Calculated properties

Crystal & Space group & Functional & Result & experimental value \\
\hline
AgSn3Y & Pbcm & DFT-r2SCAN & hull distance 82 meV atom⁻¹; cohesive energy (E_coh) 3.67 eV atom⁻¹; electronic density of states at the Fermi level N(EF) 0.43 per eV per atom; unrenormalized Sommerfeld coefficient γ0 5.00 mJ/(mol K²); mass per unit volume 7.48 g/cc; spin-orbit-corrected formation energy per atom -0.318 eV atom⁻¹ & - \\
monoclinic lanthanum niobate (LaNbO4) & - & DFT-r2SCAN & Cv(50 K) 21.6 J/(mol K); Cv(100 K) 54.6 J/(mol K); Cv(200 K) 95.4 J/(mol K); Cv(298 K) 116.4 J/(mol K); Cv(600 K) 139.2 J/(mol K); Cv(1000 K) 145.8 J/(mol K) & - \\
α-ThSi2-type lanthanum disilicide (LaSi2) & - & DFT-r2SCAN & hull distance 0.0 meV atom⁻¹; cohesive energy (E_coh) 5.13 eV atom⁻¹; electronic density of states at the Fermi level N(EF) 0.44 per eV per atom; unrenormalized Sommerfeld coefficient γ0 3.15 mJ/(mol K²); mass per unit volume 4.94 g/cc & Sommerfeld coefficient 6 mJ/(mol K²) (ThSi2 type, polycrystal), density 5 g/cm³ (tetragonal, ThSi2 type) \\
AuBaCa2 & Immm & DFT-r2SCAN & hull distance 83 meV atom⁻¹; cohesive energy (E_coh) 2.81 eV atom⁻¹; electronic density of states at the Fermi level N(EF) 0.82 per eV per atom; unrenormalized Sommerfeld coefficient γ0 7.72 mJ/(mol K²); mass per unit volume 4.63 g/cc; spin-orbit-corrected formation energy per atom -0.409 eV atom⁻¹ & - \\